First-principles data

Ba$_{2}$Mg$_{6}$Sn$_{3}$ (No. 189); DFT-r2SCAN; unscreened intraband plasma energy 2.14 eV; minimum Drude plasma frequency over polarization directions 1.59 eV; lowest plasmon energy 10.77 eV; solar absorptance α$_{s}$ (opaque) 50 %; daylight transmittance of a 10 nm film 19 %; hyperbolic window width 0.00 eV
monoclinic HfO2 (P21/c), As on O's site, site 4e at 0.43 0.17 0.66, in the growth that favours it most; r2SCAN with HSE06 band edges (remark: further charges may be stable); formation energy in the +3 charge state with the Fermi level at the valence band maximum -3.76 eV; formation energy in the +1 charge state with the Fermi level at the valence band maximum 1.36 eV; formation energy in the 0 charge state with the Fermi level at the valence band maximum 4.82 eV; formation energy in the -1 charge state with the Fermi level at the valence band maximum 8.24 eV
barium platinate (No. 194); DFT-r2SCAN; volume per atom 15.3 Å^3/atom
Ba$_{x}$Pb$_{1-x}$SnO$_{3}$ (x = 0.5)/BaTiO$_{3}$ on a (001) KTaO$_{3}$ substrate; a dielectric-dependent hybrid + spin-orbit coupling (remark: this method failed a lab check: barrier for electrons); CBM of BaTiO$_{3}$ relative to Ba$_{0.5}$Pb$_{0.5}$SnO$_{3}$ 0.004 eV
MoRh$_{2}$ (No. 71); DFT-HSE06; calculated energy band gap 0.00 eV; vs observed: MoRh2 (ε, hexagonal, P63/mmc): band gap = 0 eV (a metal, no gap)
Mg$_{2}$Co$_{5}$NiB$_{2}$ (No. 127); DFT-r2SCAN; total magnetic moment per atom 0.41 Bohr magnetons per atom
NbV$_{4}$Mo$_{3}$ (No. 47); DFT-r2SCAN; single-crystal elastic constant C44 85.9 GPa; single-crystal elastic constant C55 21.3 GPa; single-crystal elastic constant C66 15.6 GPa
magnesium heptaboride (No. 74), missing boron atom (v$_{\mathrm{B}}$), Wyckoff position 8h (0, 0.08, 0.18), at the chemical potential limit most favourable to the defect; r2SCAN with HSE06 band edges; formation energy in the +2 charge state with the Fermi level at the valence band maximum 2.49 eV
Rh$_{2}$CrSn (No. 123); DFT-r2SCAN; calculated band gap with SOC 0.00 eV
ScNi3CuB (P6/mmm); DFT-r2SCAN; formation enthalpy -0.44 eV per atom
Mn3Fe2 (R-3m); DFT-r2SCAN; modulus of rigidity (G) 55 GPa; Young modulus 139 GPa
BaNi$_{2}$Ge$_{2}$ (No. 62); DFT-r2SCAN; single-crystal elastic constant C11 155 GPa; single-crystal elastic constant C12 43.3 GPa; single-crystal elastic constant C13 32.5 GPa; single-crystal elastic constant C22 78.4 GPa; single-crystal elastic constant C23 31.4 GPa; single-crystal elastic constant C33 168 GPa